Calculated properties

Co5NiAl6 (Cmmm)
functional: r2SCAN
energy above hull: 1 meV/atom
cohesive energy: 4.71 eV/atom
states at Fermi level: 0.23 per eV per atom
unenhanced Sommerfeld coefficient: 6.6 mJ/(mol K²)
density: 6.20 g/cm³

orthorhombic Rh4AuMg3 (Cmmm)
functional: PBEsol+DMFT
electronic heat capacity coefficient γ: 25.592 mJ/(mol K²)

CsVN2 (Fd-3m)
functional: r2SCAN
isochoric heat capacity (50 K): 22.8 J/(mol K)
isochoric heat capacity (100 K): 42.0 J/(mol K)
isochoric heat capacity (200 K): 65.6 J/(mol K)
isochoric heat capacity (298 K): 78.4 J/(mol K)
isochoric heat capacity (600 K): 92.4 J/(mol K)
isochoric heat capacity (1000 K): 96.8 J/(mol K)

Sr5Pt4 (Pnma)
functional: r2SCAN
energy above hull: 0.0 meV/atom
cohesive energy: 4.37 eV/atom
states at Fermi level: 0.24 per eV per atom
unenhanced Sommerfeld coefficient: 5.04 mJ/(mol K²)
density: 8.07 g/cm³
formation energy with spin-orbit coupling: -0.791 eV/atom

monoclinic Pd2P2O7 (palladium pyrophosphate) (C2/c)
functional: r2SCAN
vibrational entropy (50 K): 14 J/(mol K)
vibrational entropy (100 K): 50 J/(mol K)
vibrational entropy (200 K): 122 J/(mol K)
vibrational entropy (298 K): 186 J/(mol K)
vibrational entropy (600 K): 332 J/(mol K)
vibrational entropy (1000 K): 460 J/(mol K)

tetragonal CuBS2 (I-42d)
functional: a learned potential, quasi-harmonic to first order, at constant pressure, without any electrons' part, on a structure that the potential relaxed and DFT didn't
heat capacity at constant pressure at 300 K by a learned potential: 78.0 J/(mol K)

monoclinic Hf4NS5 (C2/m)
functional: r2SCAN
energy above hull: 89 meV/atom
cohesive energy: 6.23 eV/atom
states at Fermi level: 0.22 per eV per atom
unenhanced Sommerfeld coefficient: 5.1 mJ/(mol K²)
density: 7.99 g/cm³
formation energy with spin-orbit coupling: -1.729 eV/atom

TaIr5Al4 (P4/mmm)
functional: r2SCAN
energy above hull: 0.0 meV/atom
cohesive energy: 6.79 eV/atom
states at Fermi level: 0.17 per eV per atom
unenhanced Sommerfeld coefficient: 4.1 mJ/(mol K²)
density: 14.97 g/cm³
formation energy with spin-orbit coupling: -0.971 eV/atom